Ba2ZnCoO4 (space group P3121, trigonal) by r²SCAN+U => highest magnetic moment on any atom 2.41 μB, saturation magnetization 0.00 T, energy of the lowest non-ferromagnetic order relative to the ferromagnetic state -3.3 meV per magnetic atom
CsLiHg2Br6 (space group R-3, rhombohedral) by hybrid DFT (HSE06) => calculated energy band gap 3.2 eV
AgCrTeF2 (space group P4/mmm, tetragonal), 120° magnetic spiral by DFT-LDA => density of states within about 0.4 eV of the Fermi energy 0.394 states/eV per atom, maximum local spin moment 2.643 μB
ScTi2Zn2 (space group C2/m) by DFT (r2SCAN) => total magnetic moment per atom 0.0 μB/atom
La2LuSnN (space group P4/mmm, tetragonal) by PET-OMAD-S (machine-learned potential) => heat of formation -1.0 eV per atom
Sc2Pt4GaAl (space group Amm2) by DFT (r2SCAN) => G-modulus 51.7 GPa, Young's modulus E 140 GPa, Poisson's ratio ν 0.35, density 12.2 g/cm³, bulk modulus 156 GPa, elastic anisotropy index Aᵁ 1.2
Ba4Ru2WO12 (space group R3m, rhombohedral) by r²SCAN shifted to the HSE06 gap => static index of refraction (electronic only) 2.46, high-frequency dielectric constant 6.06, refractive index at 589 nm 2.97, Δn(λ → ∞) 0.098, birefringence value (Δn) at λ = 589 nm 0.113, direct-transition absorption onset at α = 1 × 10⁴ cm⁻¹ 2.10 eV
tialite (Al2TiO5), point defect N_O, multiplicity 4, Wyckoff letter c, fractional position 0, 0.24, 0.25 by r²SCAN with HSE06 band edges => (3+/2+) charge transition level below the CBM 4.28 eV
Y4Ga12Al (space group Im-3m, cubic) by DFT (r2SCAN) => volume per atom 19 Å^3/atom
Rb3HoTm2O6 (space group C2/m, monoclinic) by hybrid DFT (HSE06) (remark: 4f levels left out) => calculated minimum direct energy gap 5.24 eV
Nb3VCN2 (space group Immm, orthorhombic) by MACE-MPA-0 (machine-learned potential) => volume per atom 12 Å^3/atom
C8H7SbO2 (space group P21, monoclinic) by PBE0+SOC => calculated energy band gap 3.9 eV